First-principles data

Formula & Space group & expt. & Functional & Result \\
\hline
CoPSe & Pca2$_{1}$ & CoPSe (pyrite type, high-pressure modification, Pa-3): density = 6.29 g/cm³ (298 K, X-ray density) & r2SCAN & energy above the convex hull 22 meV per atom; cohesion energy 4.00 eV per atom; ρ 6.43 g/cm³ \\
orthorhombic PbCsBr$_{3}$ & - & density = 4.86 g/cm³ (orthorhombic) & r2SCAN+rVV10 & energy above the convex hull 0.0 meV per atom; cohesion energy 3.16 eV per atom; ρ 5.23 g/cm³; formation enthalpy with spin-orbit coupling -1.436 eV per atom \\